First-principles data

PET-OMat-S (machine-learned potential) gives MgCdS₂ (R3m) a cell volume V (hexagonal axes) of 295.2 Å³ and a number of formula units Z of 3.

r2SCAN+U gives Li₂HgNiF₆ (P2₁/c) a cell volume V of 226.8 Å³ and a number of formula units Z of 2.

HSE06 hybrid DFT predicts that InBiTe₂ (R-3m) has a cell volume V (hexagonal axes) of 404.8 Å³ and a number of formula units Z of 3.

r2SCAN meta-GGA predicts that AgCoSe2 (I-42d) has a cell volume V (16 atoms) of 366.1 Å³.